{"formula": "Cr₃KF₉", "sg": "Amm2", "xc": "r²SCAN+U", "shortest Cr–F bond length [angstrom]": 1.93, "shortest K–F bond length [angstrom]": 2.77}
{"formula": "YGaI", "sg": "P-3m1", "case": "holes", "xc": "r²SCAN + spin-orbit coupling", "remark": "The undoped crystal's own electrons and holes change the coefficient by 10 μV/K or more up to 10²¹ per cm³ at 300 K, up to 10²¹ at 600 K and up to 10²¹ at 900 K, and the second set's often at heavier doping and lower temperature too. Those values, of which some even have their sign reversed, hang on the overlap, and on giving electrons and holes the same relaxation time. r2SCAN can close a real gap. HSE06 gives these bands no gap", "S (900 K, doping 1e+18 cm⁻³) [μV/K]": -75, "S (900 K, doping 1e+19 cm⁻³) [μV/K]": -75, "S (900 K, doping 1e+20 cm⁻³) [μV/K]": -74, "S (900 K, doping 1e+21 cm⁻³) [μV/K]": -23}
{"formula": "Y₅GeS₅", "sg": "C2/m", "xc": "r2SCAN", "Fermi-level DOS projected onto Y 4d orbitals (per eV per Y atom)": 0.34, "Fermi-level DOS projected onto Ge 4s orbitals (per eV per Ge atom)": 0.001, "Fermi-level DOS projected onto Ge 4p orbitals (per eV per Ge atom)": 0.088, "Fermi-level DOS projected onto S 3p orbitals (per eV per S atom)": 0.033}
{"formula": "InCu₄Y", "sg": "F4̄3m", "xc": "HSE06 + spin-orbit coupling", "intrinsic Seebeck coefficient at 300 K with DOS scattering [μV/K]": -92, "intrinsic Seebeck coefficient at 600 K with DOS scattering [μV/K]": -78, "intrinsic Seebeck coefficient at 900 K with DOS scattering [μV/K]": -68}
{"formula": "Heusler GaTiFe₂", "xc": "r2SCAN", "Ga 4p orbital occupancy per atom": 2.9, "centre of gravity of the occupied Ga 4p states with respect to the Fermi energy [eV]": -3.35}
{"formula": "AlOCl", "sg": "Pca21", "case": "at 300 K", "xc": "r²SCAN+rVV10", "phonon frequency at 50% of cumulative κ_lat (grain size 100 nm) [1/cm]": 261, "phonon frequency at 90% of cumulative κ_lat (grain size 100 nm) [1/cm]": 426}
{"formula": "W₇YCa₂₃AtO₄₈", "sg": "P1̄", "xc": "r²SCANh", "ΔE_f [eV per atom]": -2.96}
{"formula": "RuY₄Se₃", "sg": "Cmmm", "xc": "r2SCAN", "reflectivity (450 nm) [%]": 36, "reflectivity (550 nm) [%]": 38, "reflectivity (633 nm) [%]": 32, "reflectivity (650 nm) [%]": 32}
{"formula": "Mo₂VTi₂", "sg": "R3̄m", "xc": "r2SCAN", "bulk elastic modulus [GPa]": 170}
{"formula": "Cd₅STe₄", "sg": "R3m", "case": "+1.6% strain applied along the [11̄00] axis", "xc": "HSE06", "calculated smallest direct gap [eV]": 1.105, "E_strain [meV/atom]": 1.124, "σ_uniaxial (tensile > 0) [GPa]": 0.682}
{"formula": "amorphous Al₂Sr₂O₅/1L-WS₂ gate stack", "xc": "dielectric-dependent PBE0", "remark": "a learned potential made the glass; this method failed its lab check", "calculated insulator bandgap E_g [eV]": 6.143}
{"formula": "Ca2GaSn", "sg": "P4/mmm", "xc": "HSE12s", "softest optical mode frequency at q = 0 (negative if unstable) [1/cm]": 35.92}